Simulation summary

compound & space group & case & theory & remark & result \\
\hline
Cs3Lu2Cl9 & R-3c & - & r²SCAN+rVV10 & - & density-of-states mass of conduction electrons 3.3 m0; effective density of states in the conduction band at 300 K 1.5e+20 per cm³; spacing of the two lowest CBs 0.07 eV; mh* 4.5 m0; density-of-states mass md* for holes 3.5 m0; valence band effective density of states Nv at 300 K 1.6e+20 per cm³ \\
Sr₂Rh₄Bi₃Sb & P-4m2, no. 115 & - & r2SCAN meta-GGA & - & normalized volume derivative of the magnetic moment, (V/M)(dM/dV) 1.92; bulk modulus B 89.3 GPa \\
monoclinic hafnium dioxide & - & lanthanum-on-hafnium substitution (LaHf) & HSE06 hybrid DFT & the host may rearrange around La_Hf(+1); the host may rearrange around La_Hf(+2) & ε(+1/+2) − Ev 0.21 eV; Ec − ε(+1/+2) 5.48 eV \\
SrAgTeI & R-3m, no. 166 & - & r²SCAN+rVV10 shifted to the HSE06 gap & - & calculated onset energy in excess of the band gap Eg 0.02 eV; optical absorption edge at 10 μm⁻¹ (direct transitions only) 3.18 eV; direct absorption coefficient at 589 nm 0.00 per μm; ideal solar cell efficiency for a 0.5 μm thick absorber with direct absorption only 9.7 % \\
HfSb & P2₁3, no. 198 & - & r2SCAN meta-GGA & - & ħω_p 4.1 eV; root-mean-square Fermi velocity 0.60 ×10⁶ m/s; ω_log 13 meV; α²F(ω)/ω-weighted RMS phonon energy 15 meV; λ⟨ω²⟩ 67 meV²; energy below which phonons contribute 50% of the EPC constant λ 13 meV \\
TbHo₃S₆ & P2₁/m, no. 11 & hydrogen at an interstitial site (Hᵢ) & r²SCAN with HSE06 band edges & 4f levels left out & ε(−1/+1) − Ev 1.53 eV; Ec − ε(−1/+1) 0.36 eV \\
CaIrAl & Pnma & - & r2SCAN meta-GGA & - & elastic stiffness C11 153 GPa; elastic stiffness C12 62.0 GPa; elastic stiffness C13 77.6 GPa; elastic stiffness C22 129 GPa; elastic stiffness C23 101 GPa; elastic stiffness C33 130 GPa \\
Li2CuSn & F-43m & 119Sn Mössbauer spectrum & r2SCAN meta-GGA & - & isomer shift at Sn nuclei (CaSnO₃ or SnO₂ standard) 1.76 mm/s; Sn quadrupole splitting 0.00 mm/s \\
V₂Mn₃Al & Cmmm, no. 65 & uniaxial strain ∥ [100]: -0.8% & GGA-PBEsol & doubtful; without LO-TO splitting & highest optical phonon frequency at Γ 441 cm-1 \\
Pb₂PtPuO₆ & C2/m, no. 12 & - & r²SCAN shifted to the HSE06 gap & - & long-wavelength index of refraction 2.86; high-frequency dielectric constant ε∞ 8.16; real part of the complex refractive index at 589 nm 3.17; long-wavelength refractive-index anisotropy 0.101; birefringence Δn at 589 nm 0.649; optical absorption edge at 1 μm⁻¹ (direct transitions only) 1.50 eV \\
SrLa₂(10-11) & P-3m1, no. 164 & d_slab = 15.5 Å & vdW-DF-C09 & - & density of states N(E) averaged over approximately EF ± 0.2 eV 1.509 states/eV per atom \\
Ta2VAu2 & I4/mmm & - & r2SCAN meta-GGA & - & minimum tantalum–vanadium bond distance d_min 2.75 angstrom; minimum tantalum–gold bond distance d_min 2.80 angstrom \\
Ba₂NdSbO₆ & R-3, no. 148 & fluorine-on-oxygen substitution (FO), growth conditions giving the lowest defect formation energy & r²SCAN with HSE06 band edges & - & formation energy with the Fermi level at midgap 0.72 eV \\
ordered Hf₀.₅Zr₀.₅O₂ & Pc, no. 7 & tantalum-on-hafnium substitution (TaHf), chemically ordered alloy & HSE06 hybrid DFT & - & total magnetisation (charge state +1) 0 Bohr magnetons; total magnetisation (charge state 0) 1 Bohr magnetons; total magnetisation (charge state -1) 2 Bohr magnetons \\
Mn₃Pt₁₂Al & P4/mmm, no. 123 & - & r2SCAN meta-GGA & - & PDOS(EF) of manganese 3d orbitals per eV per atom of Mn 0.20; PDOS(EF) of platinum 5d orbitals per eV per atom of Pt 0.80; PDOS(EF) of aluminum 3p orbitals per eV per atom of Al 0.094 \\
V₂MoO₈ & Cmm2, no. 35 & - & r²SCAN and r²SCAN+rVV10 & - & largest electronic linear electro-optic coefficient r^el 3.55 pm/V \\